Simulation summary

Calculations on Ca₃Co₄Ga₄ (space group I4̄3m) with r2SCAN yield a mean Bader basin volume (Ca) of 14.4 Å³, a mean Bader basin volume (Co) of 15.9 Å³ and a mean Bader basin volume (Ga) of 23.4 Å³.
Calculations on La₇Os₄C₉ (space group C2/m) with r2SCAN yield a mean Bader basin volume (La) of 21.8 Å³, a mean Bader basin volume (Os) of 23.8 Å³ and a mean Bader basin volume (C) of 13.1 Å³.
Calculations on Fe6RhPd (space group Cmmm) with r2SCAN yield a mean Bader basin volume (Fe) of 11.5 Å³, a mean Bader basin volume (Rh) of 16.6 Å³ and a mean Bader basin volume (Pd) of 16.5 Å³.
With r²SCAN+rVV10, we obtain for KSrP (space group Pnma) a mean Bader basin volume (K) of 23.3 Å³, a mean Bader basin volume (Sr) of 22.1 Å³ and a mean Bader basin volume (P) of 48.7 Å³.
With r²SCAN+U, we obtain for Ag₆NiF₈ (space group R3̄) a mean Bader basin volume (Ag) of 17.1 Å³, a mean Bader basin volume (Ni) of 8.3 Å³ and a mean Bader basin volume (F) of 11.6 Å³.
With r2SCAN, we obtain for Gd₂Sc₂Ga₂O (space group I4/mmm) a mean Bader basin volume (Gd) of 20.9 Å³, a mean Bader basin volume (Sc) of 11.4 Å³, a mean Bader basin volume (Ga) of 33.5 Å³ and a mean Bader basin volume (O) of 12.2 Å³.
With r2SCAN, we obtain for Ac₅Os₂O₁₂ (space group C2/m) a mean Bader basin volume (Ac) of 22.4 Å³, a mean Bader basin volume (Os) of 11.4 Å³ and a mean Bader basin volume (O) of 14.8 Å³.
Calculations on Ba2BiAmO6 (space group C2/m) with r2SCAN yield a mean Bader basin volume (Ba) of 24.1 Å³, a mean Bader basin volume (Bi) of 16.2 Å³, a mean Bader basin volume (Am) of 14.5 Å³ and a mean Bader basin volume (O) of 14.8 Å³.
With r2SCAN, we obtain for La₈Ge₅S (space group I4̄) a mean Bader basin volume (La) of 24.9 Å³, a mean Bader basin volume (Ge) of 34.8 Å³ and a mean Bader basin volume (S) of 29.8 Å³.
With r2SCAN, we obtain for SrLaPd₂P₂ (space group P3̄m1) a mean Bader basin volume (Sr) of 18.4 Å³, a mean Bader basin volume (La) of 20.7 Å³, a mean Bader basin volume (Pd) of 21.9 Å³ and a mean Bader basin volume (P) of 23.3 Å³.
Calculations on Ca₃Au₃Zn₈ (space group Immm) with r2SCAN yield a mean Bader basin volume (Ca) of 13.8 Å³, a mean Bader basin volume (Au) of 24.8 Å³ and a mean Bader basin volume (Zn) of 18.2 Å³.
With r2SCAN, we obtain for Zn₄P₆N₁₂Se (space group I4̄3m) a mean Bader basin volume (Zn) of 11.5 Å³, a mean Bader basin volume (P) of 3.4 Å³, a mean Bader basin volume (N) of 14.9 Å³ and a mean Bader basin volume (Se) of 32.8 Å³.
Calculations on Pd₂NiSi (space group Cmcm) with r2SCAN yield a mean Bader basin volume (Pd) of 15.5 Å³, a mean Bader basin volume (Ni) of 11.7 Å³ and a mean Bader basin volume (Si) of 9.7 Å³.
Calculations on YNi₂Al (space group Pmmn) with r2SCAN yield a mean Bader basin volume (Y) of 15.8 Å³, a mean Bader basin volume (Ni) of 20.5 Å³ and a mean Bader basin volume (Al) of 9.9 Å³.
With r²SCAN+U, we obtain for Rb2UOCl5 (space group I4mm) a mean Bader basin volume (Rb) of 30.2 Å³, a mean Bader basin volume (U) of 17.3 Å³, a mean Bader basin volume (O) of 22.5 Å³ and a mean Bader basin volume (Cl) of 34.1 Å³.
Calculations on Ca2MgScS4 (space group P2/m) with r2SCAN yield a mean Bader basin volume (Ca) of 12.9 Å³, a mean Bader basin volume (Mg) of 5.8 Å³, a mean Bader basin volume (Sc) of 11.0 Å³ and a mean Bader basin volume (S) of 29.5 Å³.
With r2SCAN, we obtain for Co21B6Sb2 (space group Fm-3m) a mean Bader basin volume (Co) of 10.1 Å³, a mean Bader basin volume (B) of 7.5 Å³ and a mean Bader basin volume (Sb) of 16.0 Å³.
With r²SCAN+rVV10, we obtain for BNH₂Br₂ (space group Cmc2₁) a mean Bader basin volume (B) of 2.7 Å³, a mean Bader basin volume (N) of 12.3 Å³, a mean Bader basin volume (H) of 3.3 Å³ and a mean Bader basin volume (Br) of 38.6 Å³.
Calculations on Li₂FeRh₃O₈ (space group R3̄m) with r²SCAN+U yield a mean Bader basin volume (Li) of 3.4 Å³, a mean Bader basin volume (Fe) of 7.6 Å³, a mean Bader basin volume (Rh) of 11.2 Å³ and a mean Bader basin volume (O) of 13.0 Å³.
Calculations on C15H15NO6S (space group P-1) with r²SCAN+rVV10 yield a mean Bader basin volume (C) of 9.4 Å³, a mean Bader basin volume (H) of 6.2 Å³, a mean Bader basin volume (O) of 16.7 Å³, a mean Bader basin volume (N) of 13.4 Å³ and a mean Bader basin volume (S) of 5.9 Å³.
With r2SCAN, we obtain for LiLaZn2Ge2 (space group P-3m1) a mean Bader basin volume (Li) of 3.6 Å³, a mean Bader basin volume (La) of 23.0 Å³, a mean Bader basin volume (Zn) of 17.5 Å³ and a mean Bader basin volume (Ge) of 26.3 Å³.
Calculations on La₃ScP₅ (space group P6₃/mcm) with r2SCAN yield a mean Bader basin volume (La) of 20.6 Å³, a mean Bader basin volume (Sc) of 10.1 Å³ and a mean Bader basin volume (P) of 25.6 Å³.
With r2SCAN, we obtain for SrSn(PO4)2 (space group P-3) a mean Bader basin volume (Sr) of 17.7 Å³, a mean Bader basin volume (Sn) of 9.4 Å³, a mean Bader basin volume (P) of 2.8 Å³ and a mean Bader basin volume (O) of 15.1 Å³.
With r²SCAN+rVV10, we obtain for RbLuMnTe₃ (space group Cmcm) a mean Bader basin volume (Rb) of 29.0 Å³, a mean Bader basin volume (Lu) of 15.8 Å³, a mean Bader basin volume (Mn) of 15.7 Å³ and a mean Bader basin volume (Te) of 46.5 Å³.